First-principles data

| Crystal | Symmetry | Functional | Result |
|---|---|---|---|
| AlAgPtY₃Mg₃ | P6̄, no. 174 | DFT-PBEsol | volume of the unit cell 200.4 Å³; number of atoms in the cell 9; volume per atom 22.27 Å³ |
| BiCdCaNa | F4̄3m, no. 216 | SCAN+rVV10 | conventional cell volume (Z = 4) 439.2 Å³ |
| InMnHf₂ | P4/mmm, no. 123 | DFT-PBEsol | conventional cell volume 72.61 Å³; number of formula units Z 1 |
| Mg₄LaSi₃ | P4/mmm, no. 123 | PET-OMAD-S (machine-learned potential) | unit cell volume 167.8 Å³; number of atoms in the cell 8; volume per atom 20.97 Å³ |